DFT results

## orthorhombic ScTe5 (space group Cmcm, no. 63)
r2SCAN+rVV10 results
hull distance: 60 meV per atom
E_coh: 3.33 eV atom⁻¹
density of states at the Fermi level: 0.26 per eV per atom
band value of the electronic specific heat coefficient: 3.66 mJ/(mol K²)
crystallographic density D_x: 5.63 g cm⁻³
DFT+SOC formation energy: -0.540 eV atom⁻¹